First-principles data

Compound, Space group, Theory, Result
Zr3TiS8, P-43m, r2SCAN-L, unit-cell volume 241.4 Å³; number of formula units Z 1
orthorhombic TiNbN2, No. 25, DFT (PBEsol), unit-cell volume 40.37 Å³; number of atoms in the cell 4